## LAO (LaAlO3), Cu diffusing interstitially, rhombohedral, charge state +2, unpaired electrons: 1
DFT (r2SCAN) results
remark: this method missed its lab check
E_mig for diffusion in three dimensions: 2.04 eV

## TiCoRbSe3 [P21/m, no. 11]
DFT (r2SCAN) results
ΔEf: -1.11 eV/atom

## TlAlSe2 [I4/mcm]
r2SCAN+rVV10 results
density: 6.25 g/cm³

## Ga5CoTm [P4/mmm, no. 123]
DFT (r2SCAN) results
Ga 4p electron count per atom (filled states): 2.0
centroid of the occupied Ga 4p PDOS (EF = 0): -3.83 eV

## YbMoO4Cl [P-1]
hybrid DFT (HSE06) results
clamped-ion dielectric permittivity ε(∞): 3.44
refraction index: 1.85
birefringence: 0.071
sub-gap reflectivity R: 0.089
electronic dipole polarizability: 12.7 Å³ per formula unit

## MgCd3S2TeSe [Cm]
DFT-PBEsol results
remark: doubtful
average ε∞: 6.597
directionally averaged long-wavelength refractive index: 2.568

## Cu4Ni3Hf2 [C2/m, no. 12]
DFT (r2SCAN) results
average Bader charge of Hf: 1.62 e
average Bader charge of Ni: -0.53 e
average Bader charge of Cu: -0.41 e

## BaCaMg4Sb4 [Cmmm], on the lattice of BaCaMg4Bi4
hybrid DFT (HSE06) results
calculated Eg^dir: 0.926 eV